Calculated properties

r2SCAN+rVV10 predicts that a neutral Si-on-Ni antisite in LaNNiSi [P4/nmm] (periodic cell with 32 atoms) has a density of states within about 0.4 eV of the Fermi level of 0.342 states/eV per atom. vdW-DF3-opt2 gives TaV [Pm$\bar{3}$m] (1:1 superlattice) a density of states within about 0.4 eV of the Fermi level of 1.605 states/eV per atom. rSCAN gives the neutral B vacancy in B$_2$La$_4$N$_5$ [C2/m] (periodic cell with 33 atoms) a density of states within about 0.4 eV of the Fermi level of 0.098 states/eV per atom. HSE06 predicts that Cu$_2$Pd$_3$ [R$\bar{3}$m] has a density of states within about 0.4 eV of the Fermi level of 0.660 states/eV per atom. HSE12 predicts that Co$_4$Fe$_3$MnNi$_8$ [Pmm2] (remark: doubtful: the cell isn't fully relaxed) has a density of states within about 0.4 eV of the Fermi level of 0.242 states/eV per atom, a spin polarisation near the Fermi level of -24.89 % and a largest spin moment on one atom of 4.035 μB. SCAN+rVV10 predicts that a Sc atom occupying a Zr lattice site (3-fold site) in AlC$_2$Zr$_3$ MAX phase (4.17% Sc doping) has a density of states within about 0.4 eV of the Fermi level of 0.284 states/eV per atom. r2SCAN+D3(BJ) predicts that S$_4$V$_3$ [P6$_3$/m] has a density of states within about 0.4 eV of the Fermi level of 0.484 states/eV per atom. HSE06 predicts that AuHfZr$_4$ [P4/mmm] has a density of states within about 0.4 eV of the Fermi level of 0.867 states/eV per atom and a highest zone-centre vibration of the computed cell of 207.5 cm⁻¹. PBEsol predicts that Ta4Cr3C7 [R3] has a density of states within about 0.4 eV of the Fermi level of 0.512 states/eV per atom, a spin polarisation near the Fermi level of 25.40 % and a largest spin moment on one atom of 1.503 μB. r2SCAN gives Mg$_2$Pt$_9$Ru [P4/mmm] a density of states within about 0.4 eV of the Fermi level of 0.915 states/eV per atom. PBEsol gives a Cl atom occupying an O lattice site (site 1 of 6) in monoclinic BaIrO$_3$ [C2/m] (1 of 18 replaced) a density of states within about 0.4 eV of the Fermi level of 0.470 states/eV per atom, a spin polarisation near the Fermi level of -2.43 %, a net spin moment of the cell of 0.507 μB and a largest spin moment on one atom of 0.207 μB. PBEsol gives neutral interstitial Al in Ag$_7$Al [Fm$\bar{3}$m] (periodic cell with 32 atoms) a density of states within about 0.4 eV of the Fermi level of 0.286 states/eV per atom. PBEsol predicts that the neutral Rh vacancy (site 1 of 3) in Ge$_3$HfLa$_2$Rh$_4$ [P$\bar{4}$m2] (periodic cell with 30 atoms) has a density of states within about 0.4 eV of the Fermi level of 0.614 states/eV per atom. LDA gives a neutral Sn-on-S antisite (next to 1 Nb and 2 Sn) in SnHfNb2S8 [P2/m] (24-atom cell) a density of states within about 0.4 eV of the Fermi level of 0.386 states/eV per atom. OFR2 gives the neutral Ga vacancy (next to 2 Fe and 9 Ga) in FeGa$_{12}$Mn [Amm2] (periodic cell with 28 atoms) a density of states within about 0.4 eV of the Fermi level of 0.372 states/eV per atom. TM predicts that Cu$_3$Li [Pm$\bar{3}$m] has a density of states within about 0.4 eV of the Fermi level of 0.299 states/eV per atom. r2SCAN predicts that Sc3TiN4 [P2/c] (on the lattice of Sc3CrN4) has a density of states within about 0.4 eV of the Fermi level of 0.213 states/eV per atom. rVV10 predicts that Se$_3$Ta$_4$TeTi$_4$ [I4mm] (keeping the Hf$_4$Ta$_4$TeSe$_3$ lattice) has a density of states within about 0.4 eV of the Fermi level of 0.768 states/eV per atom, a shear modulus (Hill average) of 27.98 GPa, a Young's modulus (Hill average) of 65.45 GPa, an elastic constant C13 of 6.96 GPa, an elastic constant C44 of 14.22 GPa and a transverse speed of sound in a polycrystal of 1.850 km/s. HSE06+D3(BJ) gives Sb substituting for Ta in 2H-TaSe2 [P63/mmc] (1 in 8) (remark: doubtful: the cells may differ in a second way, such as a distortion that only some of them made, so their differences needn't come from the stated change) a density of states within about 0.4 eV of the Fermi level of 0.380 states/eV per atom. r2SCAN+SOC gives a Ta atom occupying a Zr lattice site in Ru$_7$Si$_6$Zr$_4$ [Im$\bar{3}$m] (1 of 8 replaced) a density of states within about 0.4 eV of the Fermi level of 0.592 states/eV per atom. LDA predicts that TaN [P-62m] has a density of states within about 0.4 eV of the Fermi level of 0.120 states/eV per atom. PBEsol gives Sb substituting for Ru in RuO2 [Pa-3] (1 in 8) a density of states within about 0.4 eV of the Fermi level of 0.571 states/eV per atom. PBEsol gives UFe8Al4 [C2/m] (remark: doubtful) a density of states within about 0.4 eV of the Fermi level of 1.115 states/eV per atom, a spin polarisation near the Fermi level of -18.33 % and a largest spin moment on one atom of 1.715 μB. HSE06 predicts that a neutral B interstitial in Sr2NiCu3Si2 [P3m1] (32-atom cell) has a density of states within about 0.4 eV of the Fermi level of 0.274 states/eV per atom.